We ran r2SCAN on Ca3Mn4NdO12 [#6] and found that its shear modulus is 95 GPa and its Young's modulus is 245 GPa.
When CrO6Rh2 [#136] is calculated with r2SCAN, the shear modulus is 104 GPa, the Young's modulus is 274 GPa, the Poisson ratio is 0.32, the density is 6.48 g/cm³, the hydrostatic bulk modulus is 249 GPa and the universal anisotropy index is 3.3.
We ran r2SCAN on CuSmSn [#186] and found that its shear modulus is 53.0 GPa, its Young's modulus is 130 GPa, its Poisson ratio is 0.23, its density is 8.21 g/cm³, its hydrostatic bulk modulus is 79.6 GPa and its universal anisotropy index is 0.31.
We ran r2SCAN on Na2Rh12Sb7 [#174] and found that its shear modulus is 44 GPa and its Young's modulus is 120 GPa.
We ran r2SCAN+rVV10 on monoclinic NiP2 and found that its shear modulus is 77 GPa and its Young's modulus is 192 GPa.
When Ge6Mn6Tm [#191] is calculated with r2SCAN, the shear modulus is 99.3 GPa, the Young's modulus is 240 GPa, the Poisson ratio is 0.21, the density is 8.28 g/cm³, the hydrostatic bulk modulus is 136 GPa and the universal anisotropy index is 0.11.
We ran r2SCAN on AgCu2SeTe [#11] and found that its shear modulus is 9.5 GPa, its Young's modulus is 26.4 GPa, its Poisson ratio is 0.39, its density is 7.01 g/cm³, its hydrostatic bulk modulus is 40.2 GPa and its universal anisotropy index is 2.5.
We ran r2SCAN on CoFe3 [#12] and found that its shear modulus is 99.9 GPa, its Young's modulus is 256 GPa, its Poisson ratio is 0.28, its density is 8.20 g/cm³ and its universal anisotropy index is 0.48.
We ran r2SCAN on GaSi3Y3 [#44] and found that its shear modulus is 68.8 GPa, its Young's modulus is 165 GPa, its Poisson ratio is 0.20, its density is 4.75 g/cm³, its hydrostatic bulk modulus is 91.5 GPa and its universal anisotropy index is 0.26.
We ran r2SCAN on CuAu-ordered CuInS2 [#115] and found that its shear modulus is 27 GPa and its Young's modulus is 73 GPa.
When Ba2Br2O [#72] is calculated with r2SCAN+rVV10, the shear modulus is 10.7 GPa, the Young's modulus is 28.8 GPa, the Poisson ratio is 0.35, the density is 4.83 g/cm³, the hydrostatic bulk modulus is 31.3 GPa and the universal anisotropy index is 1.8.
When As2GaLa [#36] is calculated with r2SCAN, the shear modulus is 27 GPa and the Young's modulus is 69 GPa.